Compound & Symmetry & Theory & Result \\
\hline
AgSO$_{4}$ & P$\bar{1}$ & DFT (PBEsol) & cell volume V (12 atoms) 168.6 Å³ \\
BaSr$_{3}$Cu$_{2}$O$_{4}$Se$_{2}$ & I4mm & DFT (r2SCAN) & cell volume V 440.2 Å³; number of atoms in the cell 24 \\
La$_{4}$N$_{3}$ & Pm$\bar{3}$m & DFT (PBEsol) & cell volume V (Z = 1) 141.7 Å³ \\
ZrMo$_{5}$ & Cmmm & PET-OMat-S (machine-learned potential) & cell volume V 199.2 Å³; number of formula units Z 2; volume per atom 16.60 Å³ \\
Pd$_{5}$Br$_{2}$Cl$_{8}$ & C2/m & r²SCAN+rVV10 & cell volume V 695.7 Å³; number of atoms in the cell 30 \\
GaB$_{2}$NSb$_{2}$ & P3m1 & PET-MAD-S 1.6 (machine-learned potential) & cell volume V 97.37 Å³; number of atoms in the cell 6; volume per atom 16.23 Å³ \\
CaPtSn & Pnma & DFT (r2SCAN) & cell volume V (Z = 4) 268.6 Å³ \\
MgCo$_{3}$B$_{2}$ & P6/mmm & DFT (r2SCAN) & cell volume V (Z = 1) 59.46 Å³ \\
Ti2NbSi2 & P4/mbm & DFT (PBEsol) & cell volume V 150.3 Å³; number of atoms in the cell 10 \\
SrPd$_{2}$ZnGa & I$\bar{4}$m2 & DFT (r2SCAN) & cell volume V (Z = 2) 200.9 Å³ \\
InGe & P4/mmm & hybrid DFT (HSE06) & cell volume V 44.88 Å³; number of atoms in the cell 2 \\
chalcopyrite LiGaSe$_{2}$ & - & MS-PBEl & cell volume V 384.9 Å³; number of atoms in the cell 16 \\
AuCl$_{3}$ & P2$_{1}$/c & r²SCANh & cell volume V (16 atoms) 451.2 Å³ \\
Mg$_{2}$LaAg$_{2}$ & I4/mmm & DFT (r2SCAN) & cell volume V (Z = 2) 238.8 Å³ \\
FeRhPdZn & F-43m & DFT (PBEsol) & cell volume V (Z = 4) 212.8 Å³; volume per atom 13.30 Å³ \\
ZrBeAsP & Cc & DFT (r2SCAN) & cell volume V 285.3 Å³; number of atoms in the cell 16 \\
Sc$_{2}$CF$_{2}$ & P$\bar{3}$m1 & DFT (PBEsol) & cell volume V 63.42 Å³; number of formula units Z 1 \\
Pb$_{2}$SSe & P4/nmm & PET-OMat-S (machine-learned potential) & cell volume V 228.7 Å³; number of formula units Z 2; volume per atom 28.58 Å³ \\
spinel ZnIn$_{2}$O$_{4}$ & Fd$\bar{3}$m & DFT (PBEsol) & cell volume V (Z = 8) 710.3 Å³; volume per atom 12.68 Å³ \\
CsNaAc$_{2}$O$_{4}$ & P$\bar{6}$m2 & DFT (r2SCAN) & cell volume V 164.4 Å³; number of formula units Z 1; volume per atom 20.55 Å³ \\
Au$_{2}$SnSb$_{2}$ & R$\bar{3}$m & PET-OMat-S (machine-learned potential) & cell volume V (hexagonal axes, 15 atoms) 369.7 Å³; volume per atom 24.65 Å³ \\
AcPoCl & Pnma & r²SCAN+rVV10 & cell volume V (Z = 4) 384.4 Å³ \\
CuAlSi$_{2}$P$_{4}$ & I$\bar{4}$ & HSE06+D3 & cell volume V 286.2 Å³; number of formula units Z 2; volume per atom 17.89 Å³ \\
LiMnRe3O12 & R3 & r²SCAN+U & cell volume V (hexagonal axes, 51 atoms) 999.6 Å³; volume per atom 19.60 Å³ \\